{"compound": "Cu₅S₄", "space_group": "I-42m", "method": "r²SCAN", "λep⟨(ħω)²⟩ with the r²SCAN functional [meV²]": 157, "ω_log (r2SCAN) [meV]": 15.8}